| crystal | space group | method | quasi-static Q_LSPR (−ε_1/ε_2) at 633 nm | solar absorptivity of the opaque material [%] | luminous transmittance of a 10 nm thick film [%] | bandwidth of hyperbolic dispersion [eV] | average interband contribution to Im(ε) in the 800–2500 nm range |
|---|---|---|---|---|---|---|---|
| SiAs2Te4 | R-3m | r²SCAN+rVV10 | 0.17 | 26 | 7 | 0.00 | 86 |